Computed values

compound, system, functional, pairing energy (energy cost of separating the pair) for Ga_Si[1+] + S_O[1+] -> (Ga_Si–S_O)[2+] [eV], pairing energy (energy cost of separating the pair) for Ga_Si[0] + S_O[1+] -> (Ga_Si–S_O)[1+] [eV], pairing energy (energy cost of separating the pair) for Ga_Si[1-] + S_O[1+] -> (Ga_Si–S_O)[0] [eV], pairing energy (energy cost of separating the pair) for Ga_Si[1-] + S_O[0] -> (Ga_Si–S_O)[1-] [eV]
alpha-quartz silicon(IV) oxide, Ga–S complex (Ga_Si–S_O), PBE0, 4.01, 2.80, 2.03, 0.72